Computed values

Within PET-OMAD-S (machine-learned potential), CaRu₂P₂ (I4/mmm) is found to have a bulk elastic modulus of 113 GPa.
Within MS-B86bl, MoIr₂Co (Amm2) is found to have a magnetic moment per atom of 0.3 μB/atom.